BaSnF4 [P4/nmm], electrons by HSE06 + spin-orbit coupling => Seebeck coefficient at 300 K (doping 1e+18 per cm³) -564 μV/K, Seebeck coefficient at 300 K (doping 1e+19 per cm³) -366 μV/K, Seebeck coefficient at 300 K (doping 1e+20 per cm³) -170 μV/K, Seebeck coefficient at 300 K (doping 1e+21 per cm³) -28 μV/K
BaIr3B2 [P6/mmm] by HSE06 => formation energy -0.51 eV per atom
Fr2KAmCl6 [Fm-3m] by HSE06 => calculated band gap 3.10 eV
SrCoSbO5 [C2/c] by r2SCAN+U => nearest neighbours (Co–O) 1.86 Å, nearest neighbours (Sb–O) 1.96 Å, nearest neighbours (Sr–O) 2.46 Å
NaLiTeO4 [I-4] by B3LYP => volume 16.8 Å³ per atom
InZr3F15 [R-3c] by r2SCAN => strongest infrared line 231 cm-1, strongest infrared line's intensity 2031 km/mol, total infrared intensity 8602 km/mol, highest polar longitudinal frequency 632 cm-1
AuPd2NiSn2 [P3m1] by PET-OMat-S (machine-learned potential) (remark: without LO-TO splitting) => highest zone-center phonon 189 cm⁻¹
Zr2BN [Cmcm] by r2SCAN => elongation of the equilibrium shape 1.02, flatness of the equilibrium shape 1.27, share of the equilibrium shape on its main form of face 52.8 %, mean surface energy of the equilibrium shape 1.88 J/m², formation energy of a 5 nm particle -1.157 eV per atom, sphericity of the equilibrium shape 0.86
cubic Rb2Te by r2SCAN+rVV10 => shear modulus 5.3 GPa, Young's modulus 14.0 GPa, Poisson ratio 0.33, density 3.26 g/cm³, hydrostatic bulk modulus 13.4 GPa, universal anisotropy index 0.03; vs measured: Rb2Te (phase not stated): density 3.62 g/cm³ (pycnometric)
Hf3Ni4Si4 [Immm] by r2SCAN => magnetic moment 0.00 μB per atom
La2AgAu4Ge3 [P-4m2] by r2SCAN => unscreened plasma energy of free electrons 4.10 eV, least unscreened plasma energy over polarisations 3.63 eV, lowest plasmon 12.33 eV, sunlight absorbed by an opaque piece 43 %, daylight through a 10 nm film 23 %, width of hyperbolic range 0.00 eV
Sr3P14 [P2_1/c], S_P center, Wyck. 4e, frac. coords [0.43, 0.55, 0.82] by HSE06 => transition level above valence band (+1/0) 1.67 eV, transition level below conduction band (+1/0) 0.87 eV, transition level above valence band (0/-1) 1.72 eV, transition level below conduction band (0/-1) 0.82 eV
Cs2TlVOF5 [I4mm] by r2SCAN+U => field gradient Vzz (V) 1.10 ×10²¹ V/m², field gradient's asymmetry (V) 0.00, quadrupole coupling size (V) 1.38 MHz, highest NQR line (V) 0.295 MHz, field gradient Vzz (O) -1.67 ×10²¹ V/m², field gradient's asymmetry (O) 0.00
NiIr2Pt [P4mm] by r2SCAN => electrons per atom (filled shells, Ni 3d) 8.7, band centre from the Fermi level (filled shells, Ni 3d) -1.92 eV, electrons per atom (filled shells, Ir 5d) 7.9, band centre from the Fermi level (filled shells, Ir 5d) -3.89 eV, electrons per atom (filled shells, Pt 5d) 8.9, band centre from the Fermi level (filled shells, Pt 5d) -3.92 eV
C12H11HgI2N9O [P-1] by r2SCAN+rVV10 => mean Bader charge (Hg) 0.62 e, mean Bader charge (C) 0.65 e, mean Bader charge (O) -1.23 e, mean Bader charge (N) -0.98 e, mean Bader charge (H) 0.21 e, mean Bader charge (I) -0.33 e
Ba2PtSe [R-3m] by r2SCAN+rVV10 => electron mass (in the ab plane) 0.39 m_e, electron mass (along c) 0.34 m_e
CoIr3Sb4Te4 [R3], (0001)-plane biaxial strain: +2.4%, cell clamped out of plane by r2SCAN => energy relative to the unstrained cell 21.50 meV/atom, mean in-plane stress, positive in tension 6.136 GPa
C4H4Cl2 [P-1], under 6 GPa by G0W0+BSE => refractive index at 589 nm with excitons 2.011
RhAu7 [Fm-3m], Ga_Au center (next to 12 Au), 1 out of 28 by r2SCAN => density of states within about 0.4 eV of the Fermi level 0.531 states/eV per atom
Mg2(SeO3)F2 [Pnma], v_F center, in the growth limit that most favours this defect by r2SCAN with HSE06 band edges (remark: further charges may be stable) => formation energy with Fermi level in mid gap 1.98 eV
Y2Sc2CSb2 [I4/mmm] by r2SCAN => unscreened plasma energy of free electrons 2.83 eV, least unscreened plasma energy over polarisations 2.67 eV, lowest plasmon 15.59 eV, sunlight absorbed by an opaque piece 58 %, daylight through a 10 nm film 45 %, width of hyperbolic range 0.00 eV
R-Nb2O5 [C2/m], O vacancy, site 4i at 0.15 0 0.51 by r2SCAN with HSE06 band edges (remark: further charges may be stable) => unpaired electrons (charge +2) 0.00, unpaired electrons (charge +1) 1
Ag2HgSiS4 [I-42m], Al on Si's site by r2SCAN with HSE06 band edges => transition level above valence band (+1/0) 0.03 eV, transition level below conduction band (+1/0) 1.51 eV, transition level above valence band (0/-1) 0.09 eV, transition level below conduction band (0/-1) 1.44 eV
Zn2Fe3RhO8 [R-3m] by r2SCAN+U => energy above hull 0.0 meV/atom, density 5.81 g/cm³
Ba6P2NF3 [C2/m] by HSE06 => calculated band gap 1.71 eV
Dy3InC [Pm-3m] by r2SCAN + spin-orbit coupling (remark: The undoped crystal's own electrons and holes change the coefficient by 10 μV/K or more up to 10²⁰ per cm³ at 300 K, up to 10²⁰ at 600 K and up to 10²¹ at 900 K, and the second set's often at heavier doping and lower temperature too. Those values, of which some even have their sign reversed, hang on the overlap, and on giving electrons and holes the same relaxation time. r2SCAN can close a real gap. In the DFT code and without spin-orbit coupling, HSE06 gives these bands no gap) => undoped Seebeck coefficient (300 K) -45 μV/K, undoped Seebeck coefficient (600 K) -33 μV/K, undoped Seebeck coefficient (900 K) -25 μV/K
Au5Zn3 [Cmmm] by r2SCAN => electrons per atom (filled shells, Au 5d) 9.8, band centre from the Fermi level (filled shells, Au 5d) -4.94 eV, electrons per atom (filled shells, Zn 3d) 10, band centre from the Fermi level (filled shells, Zn 3d) -7.86 eV
Hf4Ru7Ge6 [Im-3m] by r2SCAN => volume 15.7 Å³ per atom
AuI [P-3m1] by HSE06+D3 (remark: without LO-TO splitting) => highest zone-center phonon 125 cm⁻¹
KRbNbBr2I4 [C2] by PBEsol => formation energy -1.21 eV per atom
Ba8PdO2 [C2/m] by r2SCAN+rVV10 => plasma frequency 1.40 eV, rms Fermi velocity 2.47 ×10⁵ m/s, resistivity times mean free path 66.1 ×10⁻¹⁶ Ω m², lowest plasma frequency 1.16 eV, highest plasma frequency 1.70 eV, resistivity times mean free path along best axis 47.6 ×10⁻¹⁶ Ω m²
SrGaAs [Pnma] by r2SCAN+rVV10 => formation energy -0.96 eV per atom